First-principles data

Ge substituting for Si at the CoSi₂(110)/Si(110) interface, 1.59×10¹⁴ cm⁻² / DFT (r2SCAN) (remark: an idealized interface; this method failed its lab check) / change in n-type Schottky barrier height (doped − undoped): 0.00 eV
arsenic replacing silicon at the interface between type-A NiSi₂(111) and Si(111), 0.49×10¹⁴ cm⁻² / DFT (r2SCAN) (remark: the Fermi level reaches a band edge; an idealized interface; this method failed its lab check) / change in n-type Schottky barrier height (doped − undoped): -0.15 eV
Te substituting for Si at the TiN(001)/Si(001) interface, 1.35×10¹⁴ cm⁻² / DFT (r2SCAN) (remark: a lone dopant may differ; an idealized interface; this method failed its lab check) / change in n-type Schottky barrier height (doped − undoped): 0.05 eV
Ga in place of Si at the interface of NiSi(100) on Si(111), 1.3×10¹⁴ per cm² / hybrid DFT (HSE06) (remark: an idealized interface; the same calculation in r2SCAN failed its lab check) / change in n-type Schottky barrier height (doped − undoped): 0.08 eV
As substituting for Si at the CoSi₂(110)/Si(110) interface, 1.59×10¹⁴ cm⁻² / DFT (r2SCAN) (remark: an idealized interface; this method failed its lab check) / change in n-type Schottky barrier height (doped − undoped): -0.15 eV